cubic ScZrRuIr (F-43m, no. 216); HSE06; lowest optical phonon frequency at Γ (imaginary shown as negative): 170.1 cm-1
monoclinic Pd2Cd (C2/m, no. 12); PBEsol; lowest optical phonon frequency at Γ (imaginary shown as negative): 99.30 cm-1
monoclinic AlLa2 (C2/c, no. 15); SevenNet-l3i5 (machine-learned potential) (remark: doubtful: it relaxed to a cell whose proportions differ from the given one's by over 8%); lowest optical phonon frequency at Γ (imaginary shown as negative): 17.72 cm-1
trigonal Rh2In2Sn (P-3m1, no. 164), +3% (0001) biaxial strain, out-of-plane dimension fixed; r²SCAN; lowest optical phonon frequency at Γ (imaginary shown as negative): 89.16 cm-1
scheelite-type AgIO4; PBEsol; lowest optical phonon frequency at Γ (imaginary shown as negative): 59.03 cm-1
monoclinic Ga2Al2As2PSb (P2, no. 3); PBEsol; lowest optical phonon frequency at Γ (imaginary shown as negative): 66.81 cm-1
MgScRhSn (F-43m); HISS; lowest optical phonon frequency at Γ (imaginary shown as negative): 26.11 cm-1
Ga2AlBP4 (P3m1); PET-MAD-S 1.6 (machine-learned potential); lowest optical phonon frequency at Γ (imaginary shown as negative): 77.46 cm-1
orthorhombic TiCo2Zn3 (Cmmm, no. 65); PET-OMat-S (machine-learned potential); lowest optical phonon frequency at Γ (imaginary shown as negative): 55.14 cm-1
tetragonal LaHg3Al (I4mm, no. 107), constrained to the LaZn3Al lattice; HSE06; lowest optical phonon frequency at Γ (imaginary shown as negative): 46.71 cm-1
NbS2Cl2 (C2/m); rVV10; lowest optical phonon frequency at Γ (imaginary shown as negative): 88.68 cm-1
tetragonal Ga5P2As2Sb (I-4m2, no. 119); PBEsol; lowest optical phonon frequency at Γ (imaginary shown as negative): 50.03 cm-1; orientation-averaged phonon thermal conductivity at room temperature: 21.61 W/(m K); κ_lat ⊥ c at room temperature: 25.20 W/(m K); average lattice thermal conductivity of the isotopically pure crystal at room temperature: 22.05 W/(m K)
trigonal ZrVNb2N4 (P3m1, no. 156); MACE-MPA-0 (machine-learned potential); lowest optical phonon frequency at Γ (imaginary shown as negative): 111.8 cm-1
SrIrRhS6 (P312); MACE-MPA-0 (machine-learned potential); lowest optical phonon frequency at Γ (imaginary shown as negative): -42.56 cm-1
cubic Mg7ZnSn4 (P-43m, no. 215); PBEsol; lowest optical phonon frequency at Γ (imaginary shown as negative): 43.32 cm-1
Ca6TiS8 (Fm-3m); r²SCAN; lowest optical phonon frequency at Γ (imaginary shown as negative): 108.0 cm-1
trigonal MgZn3S4 (P3m1, no. 156), constrained to the MgCd3S4 lattice; LDA; lowest optical phonon frequency at Γ (imaginary shown as negative): 55.95 cm-1
Ta2NiIrPt2Zn2 (C222), +0.8% biaxial strain in the (001) plane; r²SCAN; lowest optical phonon frequency at Γ (imaginary shown as negative): 66.31 cm-1
trigonal HgCuSe2 (P3m1, no. 156); r²SCAN; lowest optical phonon frequency at Γ (imaginary shown as negative): 13.81 cm-1
tetragonal Y5Ga (P4/mmm, no. 123); PBEsol; lowest optical phonon frequency at Γ (imaginary shown as negative): 59.40 cm-1; phonon-limited basal-plane resistivity at room temperature: 73.07 μΩ cm; phonon-limited resistivity along the c axis at room temperature: 99.75 μΩ cm; electron-phonon coupling strength λ: 0.585; conduction-electron mean free path at room temperature: 2.183 nm
trigonal Sr2CoZnO2Se2 (P3m1, no. 156), under uniaxial strain of -1% in the [11-20] direction; HSE06 (remark: not the ground state); lowest optical phonon frequency at Γ (imaginary shown as negative): 53.19 cm-1
cubic Ca4S3Se (Pm-3m, no. 221); r²SCAN; lowest optical phonon frequency at Γ (imaginary shown as negative): 103.0 cm-1; orientation-averaged phonon thermal conductivity at room temperature: 14.59 W/(m K); average lattice thermal conductivity of the isotopically pure crystal at room temperature: 15.29 W/(m K)
Al2Te5 (Cmc21); r2SCAN+D3(BJ); lowest optical phonon frequency at Γ (imaginary shown as negative): 17.71 cm-1
monoclinic HfZrSnS6 (Cm, no. 8), +2% (001) biaxial strain, out-of-plane dimension fixed; r2SCAN+D3(BJ); lowest optical phonon frequency at Γ (imaginary shown as negative): 50.22 cm-1
hexagonal Sc3Sn (P63/mmc, no. 194); HSE06; lowest optical phonon frequency at Γ (imaginary shown as negative): 109.8 cm-1
InAl4P3Bi2 (R3m); r²SCAN; lowest optical phonon frequency at Γ (imaginary shown as negative): 29.59 cm-1; orientation-averaged phonon thermal conductivity at room temperature: 13.10 W/(m K); κ_lat ⊥ c at room temperature: 16.69 W/(m K); average lattice thermal conductivity of the isotopically pure crystal at room temperature: 13.10 W/(m K)
monoclinic SnCl3 (C2/m, no. 12), P = 4 GPa; PBEsol+D3 (remark: doubtful: the cells may differ in a second way, such as a distortion that only some of them made, so their differences needn't come from the stated change); lowest optical phonon frequency at Γ (imaginary shown as negative): -27.71 cm-1
tetragonal TiW2Ir (P42/mmc, no. 131); PET-OMat-S (machine-learned potential); lowest optical phonon frequency at Γ (imaginary shown as negative): 94.77 cm-1
monoclinic Ce2IrGe (P21/m, no. 11); SevenNet-0 (machine-learned potential); lowest optical phonon frequency at Γ (imaginary shown as negative): 51.19 cm-1
hexagonal CdTe, under uniaxial strain of +1% in the [0001] direction; CHGNet 0.3.0 (machine-learned potential); lowest optical phonon frequency at Γ (imaginary shown as negative): 15.73 cm-1
L12 Fe3Ga (Pm-3m); HISS; lowest optical phonon frequency at Γ (imaginary shown as negative): 196.4 cm-1
GaN, [1-100], [11-20] shear strain component = +4.5%; Stillinger-Weber (force field); lowest optical phonon frequency at Γ (imaginary shown as negative): 169.6 cm-1